With hybrid DFT (HSE06), we obtain for hexagonal InNi3 (space group P63/mmc) (remark: other calculations of this phase find no net moment) a net magnetic moment per f.u. of 1.63 Bohr magnetons.
With DFT-PBE, we obtain for tetragonal Nd2CaS2F4 (space group I4/mmm) (remark: 4f moments left out) a net magnetic moment per f.u. of 0.00 Bohr magnetons.
Calculations on rhombohedral Ni2Ir3 (space group R-3m) with DFT (r2SCAN) (remark: doubtful: two programs disagree under PBEsol; another spin order may be lower) yield a net magnetic moment per f.u. of 1.50 Bohr magnetons.
With DFT (r2SCAN), we obtain for orthorhombic CdBrCl (space group Pnma) a net magnetic moment per f.u. of 0.00 Bohr magnetons.
With DFT (r2SCAN), we obtain for Na3Li9As4 (space group Pm-3m) a net magnetic moment per f.u. of 0.00 Bohr magnetons.
Calculations on Ca4SiSBr2 (space group Imma) with r2SCAN+rVV10 yield a net magnetic moment per f.u. of 0.00 Bohr magnetons.
With DFT (r2SCAN), we obtain for tetragonal Ga2Ir2OsMn7 (space group P-4m2) a net magnetic moment per f.u. of 3.30 Bohr magnetons.
With DFT (r2SCAN), we obtain for Ni14Cu10Ag3 (space group P-3m1) (remark: the magnetic order is undecided) a net magnetic moment per f.u. of 6.19 Bohr magnetons.
Calculations on hexagonal Co3VY (space group P-6m2) with DFT (r2SCAN) (remark: the magnetic order is undecided) yield a net magnetic moment per f.u. of 0.00 Bohr magnetons.
Calculations on Y8As3I8 (space group R-3m) with DFT-PBE yield a net magnetic moment per f.u. of 0.00 Bohr magnetons.
Calculations on orthorhombic ZnCd3S4 (space group Pmn21) with hybrid DFT (HSE06) yield a net magnetic moment per f.u. of 0.00 Bohr magnetons.
Calculations on cubic IrCeSi (space group P213) with DFT-PBE yield a net magnetic moment per f.u. of 0.73 Bohr magnetons.
With DFT (r2SCAN), we obtain for cubic Cd4CaNa (space group F-43m) a net magnetic moment per f.u. of 0.00 Bohr magnetons.
With DFT (r2SCAN), we obtain for trigonal Al3BeTaC4 (space group P-3m1) a net magnetic moment per f.u. of 0.00 Bohr magnetons.
With rev-vdW-DF2, we obtain for tetragonal FeCuSe2 (space group P-42m) (remark: in its own antiferromagnetic order) a net magnetic moment per f.u. of 0.00 Bohr magnetons.
With DFT (LDA), we obtain for Heusler SnCo2V a net magnetic moment per f.u. of 2.57 Bohr magnetons.
Calculations on tetragonal GaNi3Pt4 (space group I4/mmm) with DFT (LDA) yield a net magnetic moment per f.u. of 2.19 Bohr magnetons.
Calculations on monoclinic W3Mg2Gd2O14 (space group C2) with r2SCAN+U (remark: the magnetic order is undecided) yield a net magnetic moment per f.u. of 14.00 Bohr magnetons.
With DFT (r2SCAN), we obtain for Be2PtO3 (space group P42/mmc) a net magnetic moment per f.u. of 0.00 Bohr magnetons.
With DFT (r2SCAN), we obtain for monoclinic AlRbP (space group C2/m) a net magnetic moment per f.u. of 0.00 Bohr magnetons.
Calculations on tetragonal ZrHfCN (space group P4/nmm) with DFT (r2SCAN) yield a net magnetic moment per f.u. of 0.00 Bohr magnetons.
With DFT (r2SCAN), we obtain for MgNiPt5Au3 (space group Pmm2) (remark: the magnetic order is undecided) a net magnetic moment per f.u. of 0.00 Bohr magnetons.
Calculations on rhombohedral GaCu2Ba (space group R-3m) with r2SCAN+rVV10 yield a net magnetic moment per f.u. of 0.00 Bohr magnetons.
With DFT-PBEsol, we obtain for Co2NiGaGe2 (space group Cmmm) a net magnetic moment per f.u. of 0.00 Bohr magnetons.